Compound & Space group & System & Functional & Result \\
\hline
Sn₄TeSe₃ & Pm & - & r2SCAN+rVV10 & colour CIELAB (L*) 84; colour CIELAB (a*) -1; colour CIELAB (b*) 2; colour CIELAB (C*) 2 \\
CrSiSe₃ & R3̄ & - & r2SCAN+rVV10 & electron density of states mass 3.9 m_e; effective density of conduction states at 300 K 1.9e+20 per cm³; distance to the next conduction band of its spin 0.24 eV; hole mass 0.76 m_e; hole density of states mass 2.4 m_e; effective density of valence states at 300 K 9.3e+19 per cm³ \\
Mn₃AlC₂ & P6₃/mmc & - & DFT (r2SCAN) & bulk modulus 178 GPa \\
TaVC₂ & R3̄m & non-spin-polarized & DFT (r2SCAN) & shear modulus 231 GPa; Young's modulus 558 GPa \\
silver fluosilicate & C2/m & - & DFT (r2SCAN) & field gradient Vzz (Ag) 3.62 ×10²¹ V/m²; field gradient's asymmetry (Ag) 0.97; field gradient Vzz (Si) 0.092 ×10²¹ V/m²; field gradient's asymmetry (Si) 0.96 \\
Mg4Ga3 & P63/m & - & DFT (r2SCAN) & permittivity at 633 nm (ε1) -38; permittivity at 633 nm (ε2) 21 \\
2H-YCuO2 & P63/mmc & -1% biaxial strain in the (0001) plane & DFT (PBEsol) & lowest optical phonon at the zone centre (negative if imaginary) 37.61 cm⁻¹; mean electronic relative permittivity 5.094; long-wavelength refractive index (mean over directions) 2.257; birefringence (extraordinary less ordinary index) -0.129 \\
B2 MnPd & Pm3̄m & Pt substituting for Pd (Pt_Pd), 1-in-16 replacement & WC & density of states within about 0.4 eV of the Fermi level 0.616 states/eV per atom; net spin moment of the cell 0.000 μB; largest spin moment on one atom 4.004 μB \\
In4GaBi2 & Cmmm & - & r2SCAN+rVV10 & wavelength (dip in reflectance) 460 nm; reflectance (dip in reflectance) 73 % \\
BiScSe₃(101̄) surface & P2₁/m & - & r2SCAN+rVV10 & surface semilocal electron affinity 4.51 eV; surface semilocal ionisation energy 5.67 eV \\
C & Fd-3m & N on C's site next to O on C's site & hybrid DFT (HSE06) & binding energy (positive if they attract) (N_C(+1) + O_C(0) → N_C–O_C(+1)) 3.31 eV; binding energy (positive if they attract) (N_C(0) + O_C(0) → N_C–O_C(0)) 4.33 eV; binding energy (positive if they attract) (N_C(0) + O_C(-1) → N_C–O_C(-1)) 4.12 eV \\
V4FeRu3 & Pmmm & - & DFT (r2SCAN) & elastic constant (C44) 57.9 GPa; elastic constant (C55) 107 GPa; elastic constant (C66) 103 GPa \\